Calculated properties

At the r²SCAN level, La₃Pd₄Ge₂Si₂ (Immm) shows a mean Bader basin volume (La) of 21.9 Å³, a mean Bader basin volume (Pd) of 21.6 Å³, a mean Bader basin volume (Ge) of 17.9 Å³ and a mean Bader basin volume (Si) of 21.6 Å³. At the r²SCAN level, the In 3d core level of In4Te3 (Pnnm) (reference: indium, in space group 139) shows a binding energy from the valence band top of 444.32 eV, a binding energy shift of 0.42 eV, an initial state part of the shift of -0.05 eV and a screening part of the shift of 0.47 eV. At the r²SCAN level, RhPdCuGe (F4̄3m) shows an electrons per atom (filled shells, Rh 4d) of 8.5, a band centre from the Fermi level (filled shells, Rh 4d) of -2.91 eV, an electrons per atom (filled shells, Pd 4d) of 9.3, a band centre from the Fermi level (filled shells, Pd 4d) of -3.95 eV, an electrons per atom (filled shells, Cu 3d) of 9.8 and a band centre from the Fermi level (filled shells, Cu 3d) of -2.85 eV. At the r2SCAN+rVV10 level, HfTi₂Te₄ (C2/m) shows a sizes of spin moments (with spin-orbit coupling, Ti) of 0.80 μB and a net spin moment (with spin-orbit coupling) of 1.74 μB per formula unit. According to r2SCAN with HSE06 band edges, a vacancy on the Ba sublattice in BaLa₂O₄ (Pnma) has a unpaired electrons (charge +1) of 1, a unpaired electrons (charge 0) of 0.00 and a unpaired electrons (charge -2) of 0.00. According to HSE, Mg₂Ge₂AsP₃ (C2) has a computed least direct gap of 2.03 eV, a density of 3.31 g/cm³ and an energy above competing phases of 9 meV/atom. At the HSE level, Sr₃La₂Al₂O₇(O₂)₂ (C2/c) shows a computed band gap of 5.06 eV. At the r²SCAN level, YPd₄Au₃ (Pmma) shows a bulk modulus of 146 GPa. According to r²SCAN, CaNi₂In₉ (P6/mmm) has a bulk modulus of 58 GPa. According to r2SCAN with spin–orbit coupling, Co₃GaN (Pm3̄m) has an orbital moments (spins along a, Co) of 0.009 μB and an orbital moments (spins along a, N) of 0.003 μB. According to r²SCAN, La₃Al₂Si₄ (C2/m) has a permittivity at 633 nm (ε1) of -5.7 and a permittivity at 633 nm (ε2) of 14. At the r²SCAN level, HoOCl (P4/nmm) (T = 600 K) shows a median free path (heat carriers) of 3.2 nm, a median speed (heat carriers) of 2.7 km/s and a median lifetime (heat carriers) of 1.4 ps. According to HSE, O on N's site next to a vacancy of Si in Si2N2O (Cmc21) (remark: O_N–v_Si can rearrange into a lower defect; shallow levels aren't counted) has a highest stable charge of 1 e. According to r2SCAN with HSE06 band edges, a Co dopant on a Ta site in Bi₇Ta₃O₁₈ (P1) (site at 0.19 0.84 0.19, multiplicity 1, Wyckoff letter a) (remark: further charges may be stable) has an emission width at 300 K (electron capture at charge -1) of 0.49 eV. According to vdW-DF-cx, BiSbTe₃ (R3m) has a depth of a free layer's highest filled level below the vacuum's of 5.191 eV, a net moment of a free layer of 0 μB per nm², a computed excess of a free layer's least direct gap over its band gap of 0.23 eV and a computed excess of a free layer's band gap over the crystal's of 0.71 eV. According to r²SCAN, Hf₈NiAu₃ (P4/mmm) has an energy of formation of -0.43 eV/atom. At the MS-PBEl level, Hf₃AlN (Cmcm) shows an energy of formation of -0.93 eV/atom. According to HSE, Ag2PdBr5 (Cmcm) has a computed band gap of 0.00 eV. At the r²SCAN level, La2Pt3AuGa4 (P-4m2) shows an energy of formation of -1.00 eV/atom. At the OFR2 level, a Br dopant on a Se site (site 4 of 6) in BiSb₃Se₆ (P2₁/m) (1 in every 24 substituted) (remark: doubtful: it includes the strain energy of another functional's geometry) shows a substitution energy of -0.01 eV. At the r²SCAN level, RhNbO4 (I41md) shows a powder d of 43.3 pm/V, a largest d with pump and harmonic polarised alike of 51.5 pm/V and a Miller ratio of 0.098 pm/V. According to r²SCAN, Mg₂Ni₃Zn (P6₃/mmc) has a unscreened plasma energy of free electrons of 4.22 eV, a least unscreened plasma energy over polarisations of 3.70 eV, a plasmonic quality −ε1/ε2 at 633 nm of 0.66, a sunlight absorbed by an opaque piece of 35 %, a daylight through a 10 nm film of 32 % and a mean interband ε2 from 800 to 2500 nm of 40. According to r²SCAN, Sr₂PdGe₂ (C2/m) has a mean interband ε2 from 800 to 2500 nm of 17. According to r2SCAN+rVV10, CsPuCl₆ (P3̄1c) has an electron density of states mass of 27 m_e, an effective density of conduction states at 300 K of 3.6e+21 per cm³, a distance to the next conduction band of its spin of 0.00 eV, a hole mass of 13 m_e, a hole density of states mass of 14 m_e and an effective density of valence states at 300 K of 1.3e+21 per cm³.